Simulation summary

crystal  space group  functional  remark  result
Ba5BiP2  I4/mcm  r²SCAN+rVV10  -  conventional cell volume (Z = 4) 1220 Å³
intermetallic Nb3Ag2  Fmmm  PET-MAD-S 1.6 (machine-learned potential)  -  conventional cell volume (20 atoms) 354.4 Å³; volume per atom 17.72 Å³
NbMo2Al9  Fmmm  PET-OMAD-S (machine-learned potential)  -  conventional cell volume (48 atoms) 723.6 Å³; volume per atom 15.07 Å³
Zn4S3Te  R3m  DFT-PBEsol  -  conventional cell volume (hexagonal axes, 24 atoms) 509.9 Å³
Ti2Al3  R-3m  PET-OMat-S (machine-learned potential)  -  conventional cell volume (hexagonal axes, 15 atoms) 249.5 Å³; volume per atom 16.63 Å³
wurtzite indium antimonide  -  CHGNet 0.3.0 (machine-learned potential)  -  conventional cell volume 146.4 Å³; number of formula units Z 2
antifluorite sodium sulfide  Fm-3m  DFT-PBE  -  conventional cell volume (12 atoms) 283.7 Å³
NiAl24B7N32  P1  DFT-r2SCAN  -  conventional cell volume (Z = 1) 623.4 Å³; volume per atom 9.740 Å³
intermetallic MgScCu4  F-43m  r²SCAN+SOC  -  conventional cell volume (Z = 4) 343.2 Å³
CdHg3Se2Te2  Cmm2  vdW-DF3-opt1  -  conventional cell volume 513.7 Å³; number of atoms in the cell 16
tungstenite (tungsten disulfide)  P6_3/mmc  rev-vdW-DF2  -  conventional cell volume (Z = 2) 107.9 Å³
Ni5Cu4Ge2Sb  P3m1  DFT-r2SCAN  doubtful: the cells may differ in a second way, such as a distortion that only some of them made, so their differences needn't come from the stated change  conventional cell volume 148.2 Å³; number of atoms in the cell 12
copper aluminum disulfide (CuAlS2)  R-3m  PBE+D3(BJ)  -  conventional cell volume (hexagonal axes) 217.9 Å³; number of formula units Z 3; volume per atom 18.16 Å³
intermetallic Ag3Y6Al2In  Immm  DFT-r2SCAN  -  conventional cell volume 589.0 Å³; number of formula units Z 2
ZrTiSi4  F222  vdW-DF2  -  conventional cell volume 400.4 Å³; number of atoms in the cell 24
Ag2TeO2  P2_1  r²SCAN+rVV10  -  conventional cell volume 325.2 Å³; number of atoms in the cell 20